Computed values

hexagonal TbPdAl was studied in r2SCAN, where its unit cell volume equals 178.4 Å³ and its number of atoms in the cell equals 9.
Within r2SCAN+U, CoSnTa2O8 in Cmcm is found to have a unit-cell volume (48 atoms) of 559.2 Å³.
Mg₂BC₂ in I4/mmm was studied in optB88-vdW, where its unit cell volume equals 117.3 Å³ and its number of formula units Z equals 2.
Within PBE, Cr₁₃CoP₆ (chromium cobalt phosphide) in P3m1 is found to have a volume of the conventional unit cell of 232.2 Å³ and a number of formula units Z of 1.
the Ba-Pt-Ga-Sn compound BaPtGaSn₂ in Imm2 was studied in r2SCAN, where its cell volume (10 atoms) equals 255.1 Å³.
Within rev-vdW-DF2, the W-Ir-Rh compound W₆IrRh in Pm-3 is found to have a unit-cell volume of 124.2 Å³ and a number of formula units Z of 1.
Within r2SCAN, Pb4GaTaO8 in Cmmm is found to have a cell volume V of 402.2 Å³, a number of atoms in the cell of 28 and a volume per atom of 14.36 Å³.
Within r2SCAN+rVV10, KCuIn₂Se₄ (potassium copper indium selenide) in Cmcm is found to have a cell volume of 779.8 Å³ and a number of formula units Z of 4.
Within r2SCAN, LaO (lanthanum oxide) in I-43m is found to have a unit cell volume (Z = 8) of 417.7 Å³ and a volume per atom of 26.11 Å³.
Within r2SCAN+rVV10, KAsH₂ in C2 is found to have a cell volume V (Z = 2) of 163.3 Å³.
Sn₃SbO₄F₃ in R3 was studied in PBEsol, where its unit cell volume (hexagonal axes) equals 586.5 Å³, its number of formula units Z equals 3 and its volume per atom equals 17.77 Å³.
Ta₃NbV₂N₆ (tantalum niobium vanadium nitride) in P-6 was studied in PET-OMAD-S (machine-learned potential), where its unit cell volume equals 126.4 Å³, its number of formula units Z equals 1 and its volume per atom equals 10.54 Å³.
Cu₃ZnO₄ (copper zinc oxide) in P-4m2 was studied in r2SCAN, where its unit cell volume equals 881.6 Å³ and its number of formula units Z equals 10.
the Ru-Pt compound Ru₂Pt in P-62m was studied in PET-OMat-S (machine-learned potential), where its conventional cell volume (Z = 2) equals 86.21 Å³ and its volume per atom equals 14.37 Å³.
Within rSCAN, Mo₄ZnGeC₂ in P-6m2 is found to have a unit cell volume of 105.3 Å³, a number of atoms in the cell of 8 and a volume per atom of 13.16 Å³.
WRuSi₂ (tungsten ruthenium silicide) in P-6m2 was studied in r2SCAN, where its unit cell volume (Z = 1) equals 57.48 Å³ and its volume per atom equals 14.37 Å³.